DFT results

With r2SCAN, we obtain for CaY3Se4 in I4/mmm an interband ε2 (3 eV) of 0.93 and an interband ε2 (5 eV) of 6.8.